* Sr2RuRhFe2Si4 in C222: GGA-PBEsol formation energy from the elements -0.61 eV per atom